Computed values

formula; symmetry; case; functional; result
orthorhombic InPtCa (1 0 0); Pnma; terminated by Ca over In; DFT-r2SCAN; surface energy γ 0.99 J/m^2
cubic GaRhVTi (1 1 0); F-43m; 6.5 Å thick film; DFT-HSE06; total magnetic moment per atom 0.75 μB per atom
monoclinic VS3O9; Cc; -; r²SCAN+U; V/N 13.8 Å^3/atom
tetragonal Ce2SrPN5; I4/mcm; -; DFT-r2SCAN; "density-of-states mass of conduction electrons 8.0 mₑ; effective conduction band density of states (300 K) 5.7e+20 cm⁻³; energy distance from the lowest conduction band to the next 0.00 eV; hole mass 0.60 mₑ; effective hole mass for density of states calculations 0.58 mₑ; Nv at 300 K 1.1e+19 cm⁻³"